Hf₅Fe₄Ir (P4/mmm, No. 123)
functional: r²SCAN
net magnetization: 0.00 Bohr magnetons per atom